Computed values

P2Ru3 (P-3m1, #164) was studied in r²SCAN, where its wavelength at the reflectance minimum equals 740 nm and its reflectance at the local minimum of the reflection spectrum equals 39 %.

Al2Cl6I2Mn (C2/m, #12) was studied in r2SCAN+U+rVV10, where its Mn-site V_zz equals -1.86 ×10²¹ V/m², its EFG asymmetry (Mn) equals 0.42, its modulus of the manganese nuclear quadrupole coupling e²Qq/h equals 14.8 MHz, its highest Mn NQR frequency equals 4.30 MHz, its Al-site V_zz equals -1.88 ×10²¹ V/m² and its EFG asymmetry (Al) equals 0.33.

SSc4Te5 (C2/m, #12) was studied in r2SCAN+rVV10, where its highest phonon frequency ω_max equals 281 cm^-1, its mean vibrational frequency equals 143 cm^-1, its Debye temperature θ_D from the average phonon frequency equals 274 K, its largest phonon band gap equals 0 cm^-1, its zero-point vibrational energy equals 26.5 meV atom⁻¹ and its specific heat at constant volume at 298 K equals 0.280 J/g·K.

chalcopyrite CdGeP2 (biaxial ε_∥ = +1.5%, (001) plane) was studied in r²SCAN, where its energy difference ΔE with respect to the unstrained lattice equals 2.919 meV atom⁻¹ and its mean in-plane stress σ_∥ (positive = tensile) equals 1.405 GPa.

FeO24P6Sb3 (R3, #146) was studied in r2SCAN+U, where its average spin moment per Fe atom including induced moments equals 5 Bohr magnetons.

AlInMgO4 (P4122, #91) (at a temperature of 600 K) was studied in r²SCAN, where its median heat-carrier MFP equals 45 nm, its v_median of heat-carrying phonons equals 4.1 km/s and its median lifetime of heat-carrying phonons equals 10 ps.

CCrMnTi (P4/nmm, #129) (double counting: fixed, bands: r2scan, kelvin: 600) was studied in r2SCAN+DMFT at 600 K with a fixed double counting, paramagnetic, where its gap in the paramagnetic DMFT spectral function equals 0.0 eV, its mass renormalisation factor within DMFT equals 1.38, its γ_DMFT per f.u. equals 9.0 mJ/(mol K²), its largest dynamically screened local magnetic moment along a single axis in the paramagnetic phase (DMFT) equals 0.40 Bohr magnetons and its largest DMFT instantaneous on-site magnetic moment (z component) equals 1.97 Bohr magnetons.

Within r²SCAN, Ge4Mn6ScSn2 (P6/mmm, #191) is found to have a modulus of the manganese nuclear quadrupole coupling e²Qq/h of 43.2 MHz, a highest Mn NQR frequency of 12.4 MHz, a Sn-site V_zz of -23.4 ×10²¹ V/m² and an EFG asymmetry (Sn) of 0.00.

P3RbZn4 (P4/mmm, #123) was studied in HSE06 + spin-orbit coupling, where its undoped Seebeck coefficient at 600 K in the density-of-states scattering model equals -812 uV/K and its undoped Seebeck coefficient at 900 K in the density-of-states scattering model equals -560 uV/K.

Tm (0001) [P63/mmc]/PdCoO2 (01-12) [R-3m] was studied in r2SCAN+rVV10, where its W_sep equals 4.60 J m-2, its shortest interatomic distance across the interface equals 2.02 Å and its ΔΦ (Tm relative to PdCoO2) equals -1.53 eV.

Within PBEsol, NbRuPdCu (Pmmm) is found to have a frequency of the lowest Γ-point optical mode (negative values denote imaginary frequencies) of 126.6 cm^-1, a λ of 0.170 and an electronic mean free path ℓ at 300 K of 19.43 nm.

Ag6Mg2Sn (C2/m, #12) was studied in r²SCAN, where its imaginary part of the dielectric constant due to interband transitions at 3 eV equals 8.0 and its imaginary part of the dielectric constant due to interband transitions at 5 eV equals 3.0.

Mobile holes (h⁺) in Ag2CdSe4Si (I-42m, #121) was studied in r2SCAN + spin-orbit coupling (remark: The undoped crystal's own electrons and holes change the coefficient by 10 μV/K or more up to 10¹⁹ per cm³ at 900 K, and the second set's often at heavier doping and lower temperature too. Those values hang on the gap, and on giving electrons and holes the same relaxation time. r2SCAN usually makes a gap too narrow. HSE06 gives these bands a gap of 1.40 eV), where its Seebeck coefficient (1e+18 cm⁻³ doping, 300 K) equals 590 uV/K, its Seebeck coefficient (1e+19 cm⁻³ doping, 300 K) equals 392 uV/K, its Seebeck coefficient (1e+20 cm⁻³ doping, 300 K) equals 199 uV/K and its Seebeck coefficient (1e+21 cm⁻³ doping, 300 K) equals 63 uV/K.

Within LDA, Se2W (P-6m2, #187) (at a pressure of 0.5 GPa) is found to have an electron effective mass of 0.49 m_e.

Au6CrGa (Fmmm, #69) was studied in r²SCAN, where its maximum spin moment within an atomic sphere equals 3.65 Bohr magnetons.

AgBO2 (I-42d, #122) was studied in r²SCAN (remark: signs depend on the cell's orientation), where its r63 (electronic contribution) equals 0.23 pm/V and its r41 (electronic contribution) equals 0.23 pm/V.